Calculated properties

Calculations on the sodium copper cadmium sulfide NaCuCdS2 (P3m1, #156) with r2SCAN + spin-orbit coupling yield a valence-band spin splitting of 0.00 meV and a spin splitting of the conduction band of 0.00 meV. Calculations on Ba2Zn5Al3 (P-4m2) with DFT (r2SCAN) yield a position of the reflectivity dip of 420 nm and a reflectance at the dip of 53 %. Calculations on the Hf-Ru-Sn compound Hf2Ru3Sn (P4/mmm, #123) with DFT (r2SCAN) yield an imaginary dielectric function ε_2 (interband only) at 0.5 eV of 19, an imaginary dielectric function ε_2 (interband only) at 0.75 eV of 19, an imaginary dielectric function ε_2 (interband only) at 1 eV of 23, an imaginary dielectric function ε_2 (interband only) at 1.25 eV of 25, an imaginary dielectric function ε_2 (interband only) at 1.5 eV of 24 and an imaginary dielectric function ε_2 (interband only) at 2 eV of 18. With r2SCAN+rVV10 with HSE06 band edges, we obtain for a film of WO3(001) on BiOF(001) a valence band offset (WO3 relative to BiOF) of -1.46 eV and a conduction band offset (WO3 relative to BiOF) of -4.00 eV. With DFT (r2SCAN), we obtain for the Zr-Nb-Mn compound ZrNb2Mn3 (P4/mmm, #123) a distance between the nearest niobium and manganese atoms of 2.66 angstrom and a distance between the nearest zirconium and manganese atoms of 2.98 angstrom. Calculations on the scandium titanium oxide Sc2TiO5 (Cmc2_1, #36) with r2SCANh yield an electronic part of the relative permittivity (ε_el) of 4.15, a lowest zone-center optical phonon frequency of 116 cm⁻¹ and a highest zone-centre vibrational frequency including the LO shift of 873 cm⁻¹. With PBEsol+DMFT, we obtain for Heusler MnCo2Si (Fm-3m, #225) a max. long-lived d moment (PM state) of 3.276 μ_B and a largest instantaneous d-shell magnetic moment of 3.479 μ_B. With DFT (r2SCAN), we obtain for Au3Ge2Sb2 (P-1) an average Bader charge of Au of -0.53 e, an average Bader charge of Ge of 0.47 e and an average Bader charge of Sb of 0.32 e. With HSE06 + spin-orbit coupling, we obtain for an In0.0625Al0.9375As0.625Sb0.375/InxGa1−xAs (x = 0.5) heterostructure, pseudomorphic on InP(110) a conduction band offset (In0.5Ga0.5As relative to In0.0625Al0.9375As0.625Sb0.375) of -0.852 eV, a valence band offset (In0.0625Al0.9375As0.625Sb0.375 relative to In0.5Ga0.5As) of -0.0799 eV, a theoretical bandgap of In0.0625Al0.9375As0.625Sb0.375 of 1.58 eV and a theoretical bandgap of In0.5Ga0.5As of 0.644 eV. With DFT (r2SCAN), we obtain for the Sc-Pt-Pd compound ScPtPd2 (P4/mmm, #123) (at 5 gigapascals) a ΔV/V of -2.599 %. With r2SCAN+U, we obtain for Co5(P2O7)4 (P-1) a theoretical band-gap energy of 0.1 eV. With r2SCAN + spin-orbit coupling, we obtain for YHfCo2 (P4/mmm) an orbital magnetic moment of yttrium with spins along c of -0.003 μ_B, an orbital magnetic moment of cobalt with spins along c of 0.051 μ_B and an orbital magnetic moment of cobalt with spins along the a axis of 0.053 μ_B. With DFT (r2SCAN), we obtain for the zirconium oxide Zr3O2 (R-3c, #167) a ρ_ph(300 K) along the best-conducting direction (r2SCAN, SOC-corrected where applicable) of 56.12 μΩ·cm. With DFT (r2SCAN), we obtain for the tantalum iron boride TaFe2B2 (I4/mmm, #139) a D(E_F) with spin-orbit interaction of 0.43 per eV per atom and an atomization energy per atom with SOC of 6.26 eV atom⁻¹. With r2SCAN with HSE06 band edges, we obtain for IrRu on amorphous Al2O3 (remark: a learned potential made the glass; doubtful) an E_F − E_v at the interface of 3.832 eV. With DFT (r2SCAN), we obtain for the Hf-Ti compound HfTi3 (P6_3/mmc, #194) an elastic stiffness C11 of 185 GPa, an elastic stiffness C12 of 82.8 GPa, an elastic stiffness C13 of 74.5 GPa, an elastic stiffness C33 of 196 GPa and an elastic stiffness C44 of 52.2 GPa.